First-principles data

τ7-Fe2Al3Si3, at 300 K by r²SCAN → third-order force as a percentage of the second-order force for classical thermal displacements 14, four-phonon scattering as a percentage of all scattering of heat-carrying phonons 11, Wigner coherence term as a percentage of total κ_L 34